r2SCAN+rVV10 with HSE06 band edges predicts that aluminum on the germanium site in BaCu$_2$GeSe$_4$ (P3$_1$21, No. 152) has a charge-state transition level (0/-1) referenced to the VBM of 0.06 eV and a charge-state transition level (0/-1) under the CBM of 1.61 eV.

r2SCAN meta-GGA gives a pair made of sulfur on the oxygen site and lithium at an interstitial site in beta-gallium sesquioxide a charge-state transition level (+3/+1) referenced to the VBM of 0.39 eV.

DD-RSH-CAM predicts that a sulfur vacancy in silicon(IV) sulfide (P2$_1$/c, No. 14) (4e (0.25, 0.14, 0.49)) has a charge-state transition level (+2/0) referenced to the VBM of 1.35 eV, a charge-state transition level (+2/0) under the CBM of 3.61 eV, a charge-state transition level (0/-1) referenced to the VBM of 4.24 eV, a charge-state transition level (0/-1) under the CBM of 0.72 eV, a charge-state transition level (-1/-2) referenced to the VBM of 4.77 eV and a charge-state transition level (-1/-2) under the CBM of 0.18 eV.

HSE06 hybrid DFT predicts that silicon on the nitrogen site in Hf$_2$N$_2$O (P1, No. 1) (at (0.74, 0.49, 0.95), Wyckoff 1a) has a charge-state transition level (+3/+1) referenced to the VBM of 1.63 eV and a charge-state transition level (+3/+1) under the CBM of 1.52 eV.

r2SCAN with HSE06 band edges predicts that a strontium vacancy in aragonite-type strontium carbonate (remark: further charges may be stable) has a charge-state transition level (-1/-2) referenced to the VBM of 2.36 eV and a charge-state transition level (-1/-2) under the CBM of 4.08 eV.

r2SCAN+rVV10 with HSE06 band edges predicts that nitrogen on the tellurium site in BaCuSeTe$_2$Y (Cmcm, No. 63) (remark: further charges may be stable) has a charge-state transition level (0/-1) referenced to the VBM of 0.20 eV and a charge-state transition level (0/-1) under the CBM of 1.07 eV.

DD-RSH-CAM gives Al on Si's site in 8H-SiC (P63mc) (site 2b at 1/3 2/3 0.75) (remark: further charges may be stable) a charge-state transition level (0/-1) referenced to the VBM of 0.73 eV and a charge-state transition level (0/-1) under the CBM of 2.16 eV. As measured, SiC (6H, P63mc) has a defect level above the valence band of 240 meV (for Al, shallow acceptor). As measured, SiC (phase not stated) has a defect level above the valence band of 260 meV (for Al, acceptor).

DD-RSH-CAM predicts that N on Al's site in AlN (Fm-3m) has a charge-state transition level (+2/+1) referenced to the VBM of 0.91 eV, a charge-state transition level (+2/+1) under the CBM of 5.87 eV, a charge-state transition level (+1/0) referenced to the VBM of 1.84 eV, a charge-state transition level (+1/0) under the CBM of 4.94 eV, a charge-state transition level (0/-2) referenced to the VBM of 2.07 eV and a charge-state transition level (0/-2) under the CBM of 4.71 eV.

HSE06 hybrid DFT predicts that niobium on the zirconium site in B$_6$Ba$_7$O$_{18}$Zr (R$\bar{3}$, No. 148) has a charge-state transition level (+1/0) referenced to the VBM of 3.05 eV, a charge-state transition level (+1/0) under the CBM of 2.70 eV, a charge-state transition level (0/-1) referenced to the VBM of 3.99 eV and a charge-state transition level (0/-1) under the CBM of 1.75 eV.

r2SCAN with HSE06 band edges gives a strontium-on-gallium antisite in GaN$_3$Sr$_3$ (P6$_3$/m, No. 176) a charge-state transition level (+1/0) referenced to the VBM of 0.71 eV, a charge-state transition level (+1/0) under the CBM of 0.71 eV, a charge-state transition level (0/-1) referenced to the VBM of 1.07 eV and a charge-state transition level (0/-1) under the CBM of 0.35 eV.

r2SCAN with HSE06 band edges gives manganese on the yttrium site in yttrium vanadate (I4$_1$/amd, No. 141) (remark: further charges may be stable) a charge-state transition level (+2/+1) referenced to the VBM of 0.68 eV, a charge-state transition level (+2/+1) under the CBM of 3.81 eV, a charge-state transition level (+1/0) referenced to the VBM of 1.29 eV, a charge-state transition level (+1/0) under the CBM of 3.20 eV, a charge-state transition level (0/-1) referenced to the VBM of 2.13 eV and a charge-state transition level (0/-1) under the CBM of 2.36 eV.

r2SCAN with HSE06 band edges predicts that boron on the germanium site in dicalcium germanide (Pnma, No. 62) has a charge-state transition level (0/-1) referenced to the VBM of 0.34 eV and a charge-state transition level (0/-1) under the CBM of 0.40 eV.

r2SCAN+rVV10 with HSE06 band edges predicts that hydrogen at an interstitial site in CdInSbTe (R3m, No. 160) has a charge-state transition level (+1/0) referenced to the VBM of 0.81 eV and a charge-state transition level (+1/0) under the CBM of 0.00 eV.

HSE06 hybrid DFT gives chlorine on the sulfur site in arsenic(II) sulfide (Pbcn, No. 60) (on the 8d position, fractional coordinates 0.13, 0.12, 0.45) a charge-state transition level (+1/-1) referenced to the VBM of 0.92 eV and a charge-state transition level (+1/-1) under the CBM of 0.29 eV.

r2SCAN+rVV10 with HSE06 band edges predicts that interstitial barium in BaS$_3$Te (Pnma, No. 62) (remark: further charges may be stable) has a charge-state transition level (+2/0) referenced to the VBM of 1.49 eV and a charge-state transition level (+2/0) under the CBM of 1.19 eV.

r2SCAN with HSE06 band edges gives interstitial oxygen in tetragonal zirconium(IV) oxide a charge-state transition level (+2/0) referenced to the VBM of 1.53 eV, a charge-state transition level (+2/0) under the CBM of 4.18 eV, a charge-state transition level (0/-2) referenced to the VBM of 2.40 eV and a charge-state transition level (0/-2) under the CBM of 3.30 eV.

r2SCAN+rVV10 with HSE06 band edges gives a molybdenum-on-sulfur antisite in 2H-moly disulfide (remark: The perfect crystal gains by a distortion that a defect or a carrier set off in another calculation, so it is probably unstable at 0 K, and these numbers are for the undistorted form) a charge-state transition level (+1/0) referenced to the VBM of 0.51 eV and a charge-state transition level (+1/0) under the CBM of 0.93 eV.

r2SCAN+rVV10 with HSE06 band edges gives interstitial H in BaSc2Te4 (Pnma) a charge-state transition level (+1/-1) referenced to the VBM of 0.60 eV and a charge-state transition level (+1/-1) under the CBM of 0.44 eV.

r2SCAN meta-GGA gives Mg on Si's site next to interstitial O in β-Si3N4 (P63/m) (remark: Mg_Si–O_i(0) can rearrange into a lower defect; Mg_Si–O_i can rearrange into a lower defect) a charge-state transition level (0/-1) referenced to the VBM of 0.40 eV.

HSE06 hybrid DFT gives Sn on Bi's site in Bi4In2S9 (P-3c1) (site 4d at 1/3 2/3 0.02) a charge-state transition level (+1/-1) referenced to the VBM of 0.64 eV and a charge-state transition level (+1/-1) under the CBM of 0.61 eV.

HSE06 hybrid DFT gives a chlorine vacancy in ClHg$_2$P$_3$ (C2/c, No. 15) a charge-state transition level (+1/-1) referenced to the VBM of 1.26 eV and a charge-state transition level (+1/-1) under the CBM of 0.49 eV.

PBE0 gives a pair made of sulfur on the oxygen site and hydrogen at an interstitial site in monoclinic hafnium(IV) oxide (remark: a level of S_O–H_i may be missing) a charge-state transition level (+3/+1) referenced to the VBM of 2.21 eV and a charge-state transition level (+1/-1) referenced to the VBM of 4.44 eV.

DD-RSH-CAM gives a phosphorus vacancy in As$_3$PSn$_2$Zn$_2$ (C2, No. 5) a charge-state transition level (+1/0) referenced to the VBM of 0.39 eV, a charge-state transition level (+1/0) under the CBM of 0.68 eV, a charge-state transition level (0/-1) referenced to the VBM of 0.62 eV and a charge-state transition level (0/-1) under the CBM of 0.44 eV.

r2SCAN with HSE06 band edges gives Cr on Ge's site in BaGeF6 (R-3m) (remark: Its formation energy is below zero at every Fermi level, so either the crystal takes up this defect in bulk, or a competing phase that would limit it isn't listed) a charge-state transition level (+2/+1) referenced to the VBM of 0.31 eV, a charge-state transition level (+2/+1) under the CBM of 8.26 eV, a charge-state transition level (+1/0) referenced to the VBM of 2.05 eV, a charge-state transition level (+1/0) under the CBM of 6.51 eV, a charge-state transition level (0/-1) referenced to the VBM of 4.14 eV and a charge-state transition level (0/-1) under the CBM of 4.43 eV.

r2SCAN with HSE06 band edges gives gallium on the germanium site in trigonal potassium germanium fluoride (remark: further charges may be stable) a charge-state transition level (0/-1) referenced to the VBM of 3.46 eV and a charge-state transition level (0/-1) under the CBM of 5.28 eV.

r2SCAN+rVV10 with HSE06 band edges predicts that chlorine on the sulfur site in hafnium(IV) sulfide (P6$_3$/mmc, No. 194) has a charge-state transition level (+1/0) referenced to the VBM of 1.85 eV and a charge-state transition level (+1/0) under the CBM of 0.03 eV.

HSE06 hybrid DFT predicts that Al on P's site in Sr3AlP3 (Cmce) (site 8f at 0 0.21 0.4) has a charge-state transition level (+4/+3) referenced to the VBM of 0.12 eV, a charge-state transition level (+4/+3) under the CBM of 1.67 eV, a charge-state transition level (+1/0) referenced to the VBM of 0.79 eV, a charge-state transition level (+1/0) under the CBM of 1.01 eV, a charge-state transition level (0/-1) referenced to the VBM of 1.22 eV and a charge-state transition level (0/-1) under the CBM of 0.58 eV.

DD-RSH-CAM gives interstitial indium in indium sesquitelluride (I4$_1$md, No. 109) (remark: further charges may be stable) a charge-state transition level (+3/+2) referenced to the VBM of 0.16 eV, a charge-state transition level (+3/+2) under the CBM of 2.15 eV, a charge-state transition level (+2/+1) referenced to the VBM of 0.25 eV, a charge-state transition level (+2/+1) under the CBM of 2.06 eV, a charge-state transition level (+1/0) referenced to the VBM of 2.24 eV and a charge-state transition level (+1/0) under the CBM of 0.07 eV.

r2SCAN with HSE06 band edges predicts that gallium on the germanium site in rutile germanium(IV) oxide (remark: further charges may be stable) has a charge-state transition level (0/-1) referenced to the VBM of 0.67 eV and a charge-state transition level (0/-1) under the CBM of 3.07 eV.

HSE06 hybrid DFT predicts that bismuth on the silicon site in glassy Si–O (33.3 at.% Si and 66.7 at.% O) (⟨…⟩ over sites) (remark: this method failed its lab check; a learned potential made the glass; HSE06 spreads holes too much in silica; often metastable) has a charge-state transition level (-1/-2) referenced to the VBM of 7.65 eV and a charge-state transition level (-1/-2) under the CBM of -0.15 eV.

HSE06 hybrid DFT predicts that nitrogen on the oxygen site in thortveitite-type dizinc pyrophosphate (Wyckoff site 2c, atomic coordinates 0, 0, 0.5) has a charge-state transition level (+1/0) referenced to the VBM of 0.10 eV, a charge-state transition level (+1/0) under the CBM of 5.83 eV, a charge-state transition level (0/-1) referenced to the VBM of 1.67 eV and a charge-state transition level (0/-1) under the CBM of 4.26 eV.

HSE06 hybrid DFT predicts that vanadium on the niobium site in CuNbS$_3$ (Pnma, No. 62) has a charge-state transition level (0/-1) referenced to the VBM of 0.33 eV and a charge-state transition level (0/-1) under the CBM of 0.68 eV.